crystal & symmetry & method & result \\
\hline
rhombohedral Eu2BN2Br & R-3m & DFT (r2SCAN) & unit-cell volume (hexagonal axes) 373.3 Å³; number of atoms in the cell 18; volume per atom 20.74 Å³ \\
rhombohedral HfTaC2 & R-3m & hybrid DFT (HSE06) & unit-cell volume (hexagonal axes) 140.0 Å³; number of atoms in the cell 12 \\
W3Co2Rh & P-1 & DFT (r2SCAN) & unit-cell volume (12 atoms) 161.7 Å³ \\
monoclinic CaTeO3 & P21/c & DFT (r2SCAN) & unit-cell volume 307.6 Å³; number of formula units Z 4; volume per atom 15.38 Å³ \\
trigonal ZrSnS2Se2 & P3m1 & r2SCAN+D3(BJ) & unit-cell volume (Z = 1) 145.9 Å³ \\
cubic NiO & Fm-3m & r2SCAN+U & unit-cell volume 73.20 Å³; number of formula units Z 4; volume per atom 9.150 Å³ \\
tetragonal MnPt4CuGa2 & P4/mmm & DFT (r2SCAN) & unit-cell volume (8 atoms) 115.0 Å³ \\
hexagonal RhIn2 & P-62m & PET-OMAD-S (machine-learned potential) & unit-cell volume 167.8 Å³; number of atoms in the cell 9 \\
monoclinic Ca3Ga4Al2 & C2/m & SevenNet-0 (machine-learned potential) & unit-cell volume 403.3 Å³; number of atoms in the cell 18 \\
NbN & Fm-3m & r2SCAN+rVV10 & unit-cell volume 85.36 Å³; number of atoms in the cell 8 \\
hexagonal ScCuSn & P63mc & r2SCAN+rVV10 & unit-cell volume (Z = 2) 113.0 Å³ \\
monoclinic Ba2Sr3CaMg2Si4O16 & Pm & DFT (r2SCAN) & unit-cell volume 362.0 Å³; number of formula units Z 1 \\
orthorhombic CsRb2VSe3S & Pnma & r2SCAN+rVV10 & unit-cell volume (Z = 4) 1062 Å³ \\
orthorhombic Li4Sm3Sn4 & Immm & DFT (r2SCAN) & unit-cell volume (22 atoms) 510.6 Å³ \\
tetragonal Pd8CuNiIn6 & I4/mmm & SevenNet-l3i5 (machine-learned potential) & unit-cell volume 544.5 Å³; number of atoms in the cell 32 \\
orthorhombic Hf3Sn & Cmcm & DFT (r2SCAN) & unit-cell volume (16 atoms) 343.2 Å³ \\